1. InGa3Sb2As2 (Pm): PBEsol+D3(BJ) (remark: doubtful: it includes the strain energy of another functional's geometry) heat of formation -0.09 eV per atom
2. ZnOsHf2 (P4/mmm): DFT-r2SCAN r2SCAN-calculated adhesion work of the interface with (0001) sapphire 1.30 J/m^2, wetting ratio Wa/Wc on α-Al₂O₃(0001) from the r2SCAN meta-GGA 0.33
3. Rb2ZnSiSe4 (I-42m): DFT-HSE06 computed energy band gap 3.45 eV
4. Rh2Mn2S5 (P3m1): r²SCAN+U volume 18.1 Å3/atom
5. antiperovskite Mn3ZnN (Pm-3m): DFT-r2SCAN rigidity modulus 79.1 GPa, Young's modulus E 198 GPa, Poisson coefficient 0.25, D_calc 6.62 g/cm³, inverse volume compressibility 132 GPa, Ranganathan–Ostoja-Starzewski anisotropy index 0.00
6. V2MgSr3O9 (P-3m1): DFT-r2SCAN K0 151 GPa
7. body-centered cubic Ta (111) deposited on rhombohedral BaNiF6 (11-20): r²SCAN+rVV10 shortest nearest-neighbour distance across the interface 1.94 Å, dipole-induced potential shift at the interface -3.09 eV
8. trigonal Mg3Sb2 (10-11) on rhombohedral Al2O3 (0001): r²SCAN+rVV10 with HSE06 band edges valence-band edge of Mg3Sb2 above that of Al2O3 3.16 eV, conduction-band edge of Mg3Sb2 above that of Al2O3 -4.52 eV
9. Mo2K3O7Br (P6_3/mmc): DFT-r2SCAN high-frequency dielectric constant 2.86, ionic contribution to the dielectric constant 5.27, refractive index 1.69, birefringence Δn 0.036, below-bandgap Fresnel reflectance 0.066, electronic contribution to the polarizability 22.3 Å³ per formula unit
10. Ir12CrTi3 (P4/mmm): DFT-r2SCAN maximum spin moment within an atomic sphere 2.01 μB
11. MnTa2F12 (P-1): r²SCAN+U+rVV10 shifted to the HSE06 gap principal refractive index at 589 nm (axis inclined 39° to c) 1.55, index of refraction at 22° to the b-axis for a wavelength of 589 nm 1.57, index of refraction at 589 nm along a principal axis tilted 32° from a 1.57
12. MoTl6O12 (R-3): DFT-r2SCAN computed smallest direct gap including spin–orbit coupling (SOC) 0.66 eV